Calculations on Cu2SbSe4Zn (No. 121) with r²SCAN yield a unit cell volume of 379.7 Å³, a number of formula units Z of 2 and a volume per atom of 23.73 Å³.
With r2SCAN+U, we obtain for CaTiP2O6 (P-1) a unit cell volume (Z = 4) of 527.6 Å³ and a volume per atom of 13.19 Å³.